1. Al₂GdSi₂ [#164]: r2SCAN Si 3p PDOS per atom integrated over occupied states 3.1, DOS-weighted average of E − E_F over occupied Si 3p states -3.49 eV
2. InSnSe2 [R-3m]: r2SCAN+rVV10 Se 4p PDOS per atom integrated over occupied states 4.5, DOS-weighted average of E − E_F over occupied Se 4p states -3.67 eV
3. Ba7TiN6 [Pbcn]: r2SCAN Ba 5p PDOS per atom integrated over occupied states 5.9, mean energy of the filled barium 5p states measured from the valence band edge -12.62 eV, Ti 3d PDOS per atom integrated over occupied states 2.5, mean energy of the filled titanium 3d states measured from the valence band edge -1.59 eV, N 2p PDOS per atom integrated over occupied states 4.6, mean energy of the filled nitrogen 2p states measured from the valence band edge -1.03 eV
4. CuGa₂O₁₂Se₄ [#14]: r2SCAN+U+rVV10 Se 4p PDOS per atom integrated over occupied states 2.1, mean energy of the filled selenium 4p states measured from the valence band edge -4.84 eV, O 2p PDOS per atom integrated over occupied states 4.9, mean energy of the filled oxygen 2p states measured from the valence band edge -2.93 eV
5. RbCu2Sc3Te6 [C2/m]: r2SCAN+rVV10 Te 5s PDOS per atom integrated over occupied states 1.8, mean energy of the filled tellurium 5s states measured from the valence band edge -11.45 eV, Te 5p PDOS per atom integrated over occupied states 4.7, mean energy of the filled tellurium 5p states measured from the valence band edge -3.01 eV
6. trineptunium octoxide [#65]: r2SCAN+U Np 6d PDOS per atom integrated over occupied states 1.5, mean energy of the filled neptunium 6d states measured from the valence band edge -3.75 eV, Np 5f PDOS per atom integrated over occupied states 3.5, mean energy of the filled neptunium 5f states measured from the valence band edge -1.75 eV, O 2p PDOS per atom integrated over occupied states 4.5, mean energy of the filled oxygen 2p states measured from the valence band edge -2.75 eV
7. BaGe₂InPd [#107]: r2SCAN Ba 5p PDOS per atom integrated over occupied states 5.9, DOS-weighted average of E − E_F over occupied Ba 5p states -13.47 eV, Pd 4d PDOS per atom integrated over occupied states 9.3, DOS-weighted average of E − E_F over occupied Pd 4d states -3.39 eV, In 5s PDOS per atom integrated over occupied states 1.3, DOS-weighted average of E − E_F over occupied In 5s states -5.28 eV
8. Cl₇Cu₁₀O₁₆Pb₂Se₄ [#8]: r2SCAN+U+rVV10 Se 4p PDOS per atom integrated over occupied states 2.1, mean energy of the filled selenium 4p states measured from the valence band edge -5.67 eV, Cl 3p PDOS per atom integrated over occupied states 5.6, mean energy of the filled chlorine 3p states measured from the valence band edge -2.18 eV, O 2p PDOS per atom integrated over occupied states 4.9, mean energy of the filled oxygen 2p states measured from the valence band edge -3.73 eV